Calculated properties

(C6H8O2)(Cl2) in P-1, no. 2 was studied in r2SCAN+D4, where its volume equals 11.2 Å³ per atom.

VN in P-6m2 (on the lattice of TaN) was studied in RPBE+SOC (remark: doubtful), where its density of states within about 0.2 eV of the Fermi level equals 0.200 states/eV per atom.